DFT results

With DFT (r2SCAN), we obtain for ScGe3 (111) (space group Cmcm, #63) a surface energy of 1.0 J/m2. With r²SCAN+rVV10, we obtain for the (111) surface of Ag2HgCl4 (space group Cmmm) a surface energy of 0.3 J/m2. With DFT (r2SCAN), we obtain for the (121) surface of ScTcGa (space group Imma) a surface energy of 1.8 J/m2. With DFT (r2SCAN), we obtain for the (01-13) surface of MgTi4C2N3 (space group P3m1) a surface energy of 1.5 J/m2.